First-principles data

| compound | symmetry | system | theory | remark | result |
|---|---|---|---|---|---|
| Ni<sub>2</sub>ZrSnO<sub>6</sub> | No. 146 | - | r2SCAN+U | - | net moment 0.0 μB/atom |
| ordered Ge<sub>0.5</sub>Si<sub>0.5</sub>O<sub>2</sub> | No. 20 | - | HSE06 | - | computed least direct gap 6.43 eV; computed band gap with spin-orbit coupling 6.43 eV |
| orthorhombic AgAlMo5Ru | Pmm2 | - | HISS | - | computed band gap 0.0 eV |
| Mn<sub>3</sub>Ni | No. 139 | - | PBEsol+SOC | - | net moment 0.3 μB/atom |
| HgCd<sub>2</sub>Se<sub>3</sub> | No. 9 | - | phonons at Γ and the response to a field (r2SCAN+rVV10) | - | static permittivity, as AMSET was given it 13.9; polar phonon's effective energy 17 meV |
| Ag<sub>5</sub>Ga<sub>4</sub>Sn | No. 12 | - | r2SCAN | - | electrons per atom (filled shells, Ag 4d) 9.8; band centre from the Fermi level (filled shells, Ag 4d) -5.22 eV; electrons per atom (filled shells, Ga 4s) 1.4; band centre from the Fermi level (filled shells, Ga 4s) -5.88 eV; electrons per atom (filled shells, Ga 4p) 2.2; band centre from the Fermi level (filled shells, Ga 4p) -3.74 eV |
| MgCdSn2As4 | I-4 | - | r2SCAN | - | rms displacement along one axis (Mg, 0 K) 6.1 pm; rms displacement along one axis (Mg, 300 K) 12.2 pm; rms displacement along one axis (As, 0 K) 4.4 pm; rms displacement along one axis (As, 300 K) 10.7 pm; rms displacement along one axis (Cd, 0 K) 4.6 pm; rms displacement along one axis (Cd, 300 K) 13.1 pm |
| L12 ScRh<sub>3</sub>(100) contact on monoclinic NdS<sub>2</sub>(100) | - | - | r2SCAN+rVV10 with HSE06 band edges | this method failed a lab check: a barrier's change between two metals on one substrate; 4f levels left out | electron barrier -0.264 eV; hole barrier 1.28 eV |
| YFe<sub>3</sub> | No. 166 | - | PBE | - | energy of formation -0.1 eV/atom |
| Eu<sub>2</sub>Br<sub>5</sub> | No. 11 | - | HSE06 | - | computed gap of one spin 4.73 eV |
| YSc<sub>2</sub>InN | No. 123 | neutral indium-site vacancy, 30 atoms per supercell | PBEsol | - | density of states within about 0.4 eV of the Fermi level 0.660 states/eV per atom |
| In<sub>2</sub>Se<sub>3</sub> | No. 164 | - | r2SCAN+SOC | The undoped crystal's own electrons and holes change the coefficient by 10 μV/K or more up to 10¹⁸ per cm³ at 300 K, up to 10²⁰ at 600 K and up to 10²⁰ at 900 K, and the second set's often at heavier doping and lower temperature too. Those values, of which some even have their sign reversed, hang on the gap, and on giving electrons and holes the same relaxation time. r2SCAN usually makes a gap too narrow. HSE06 gives these bands a gap of 0.60 eV | undoped Seebeck coefficient (a, 300 K) -396 μV/K; undoped Seebeck coefficient (a, 600 K) -221 μV/K; undoped Seebeck coefficient (a, 900 K) -165 μV/K; undoped Seebeck coefficient (c, 300 K) 98 μV/K; undoped Seebeck coefficient (c, 600 K) 77 μV/K; undoped Seebeck coefficient (c, 900 K) 59 μV/K |
| AgCu7 | R-3m | - | r2SCAN | - | lattice constant a 2.611 Å; lattice constant c 50.13 Å; density 9.302 g/cm³; mean distance to the nearest neighbour 2.528 Å |
| Nb<sub>5</sub>VSn<sub>2</sub> | No. 115 | - | r2SCAN | - | mean field temperature 357 K; magnon bandwidth 170 meV |
| ordered BeTe<sub>0.6</sub>Se<sub>0.4</sub> (1110) | No. 119 | Be<sub>5</sub>Te<sub>3</sub>Se<sub>2</sub> termination above Be<sub>5</sub>Te<sub>3</sub>Se<sub>2</sub> | r2SCAN | - | outer atoms move out from slab middle (Te) 0.26 Å; outer atoms move out from slab middle (Se) -0.05 Å |
| PdPtNi4B2 | Amm2 | +1.6% biaxial strain in the (001) plane | PET-OMat-S (machine-learned potential) | - | volume 11 Å³/atom |
| Ti<sub>4</sub>N | No. 65 | - | PBEsol | - | energy of formation -0.8 eV/atom |
| Ca2CdO3 | P-3m1 | - | HSE06 | - | volume 14 Å³/atom |
| Na<sub>2</sub>FeO<sub>4</sub> | No. 63 | - | r2SCAN+U shifted to the HSE06 gap | - | refractive index at 589 nm (along a) 2.08; refractive index at 589 nm (along b) 2.11; refractive index at 589 nm (along c) 2.10 |
| MnRhGe | No. 194 | - | r2SCAN | - | states at the Fermi level per eV per atom of its element (Mn 3d) 0.31; states at the Fermi level per eV per atom of its element (Rh 4d) 0.47; states at the Fermi level per eV per atom of its element (Ge 4s) 0.039; states at the Fermi level per eV per atom of its element (Ge 4p) 0.31 |
| Na<sub>2</sub>Cd<sub>2</sub>Se<sub>2</sub>S | No. 12 | - | r2SCAN+rVV10 | - | energy of formation -0.9 eV/atom |
| NaErS2 | R-3m | Cl on S's site | r2SCAN with HSE06 band edges | further charges may be stable; 4f levels left out | transition level above valence band (+1/0) 3.20 eV; transition level below conduction band (+1/0) 0.05 eV |
| CaMg6Ga | Amm2 | - | r2SCAN | - | unscreened plasma energy of free electrons 4.72 eV; least unscreened plasma energy over polarisations 4.10 eV; lowest plasmon 11.10 eV; plasmonic quality −ε1/ε2 at 633 nm 1.8; sunlight absorbed by an opaque piece 17 %; daylight through a 10 nm film 25 % |
| Ti(HAsO<sub>4</sub>)<sub>2</sub>·H<sub>2</sub>O | No. 14 | - | r2SCAN+rVV10 | - | mean Bader charge (Ti) 2.44 e; mean Bader charge (H) 0.64 e; mean Bader charge (As) 2.88 e; mean Bader charge (O) -1.20 e |